Within r²SCAN+rVV10 shifted to the HSE06 gap, K2Zn2CrSe4 [C2/m, monoclinic] is found to have an optical absorption edge at 1 μm⁻¹ (direct transitions only) of 3.77 eV, a calculated E_onset − E_g of 0.74 eV, an optical absorption edge at 10 μm⁻¹ (direct transitions only) of 4.24 eV, a direct-transition absorption coefficient α(589 nm) of 0.00 per μm and a limiting efficiency of a 0.5-micrometre-thick solar cell based on the direct absorption spectrum of 0.8 %.

Cs2Cu3F8 [C2/m, monoclinic] was studied in r²SCAN shifted to the HSE06 gap, where its optical absorption edge at 1 μm⁻¹ (direct transitions only) equals 5.29 eV, its calculated E_onset − E_g equals 0.80 eV, its optical absorption edge at 10 μm⁻¹ (direct transitions only) equals 5.32 eV, its direct-transition absorption coefficient α(589 nm) equals 0.00 per μm and its limiting efficiency of a 0.5-micrometre-thick solar cell based on the direct absorption spectrum equals 0.0 %.

Within r²SCAN+rVV10 shifted to the HSE06 gap, C13H22B2N2Zn [P-1, triclinic] is found to have an optical absorption edge at 1 μm⁻¹ (direct transitions only) of 5.12 eV, a calculated E_onset − E_g of 0.08 eV, an optical absorption edge at 10 μm⁻¹ (direct transitions only) of 5.25 eV, a direct-transition absorption coefficient α(589 nm) of 0.00 per μm and a limiting efficiency of a 0.5-micrometre-thick solar cell based on the direct absorption spectrum of 0.0 %.

MgVF6 [P-1, triclinic] was studied in r²SCAN+U shifted to the HSE06 gap, where its optical absorption edge at 1 μm⁻¹ (direct transitions only) equals 3.36 eV, its calculated E_onset − E_g equals 0.05 eV, its optical absorption edge at 10 μm⁻¹ (direct transitions only) equals 6.19 eV, its direct-transition absorption coefficient α(589 nm) equals 0.00 per μm and its limiting efficiency of a 0.5-micrometre-thick solar cell based on the direct absorption spectrum equals 1.0 %.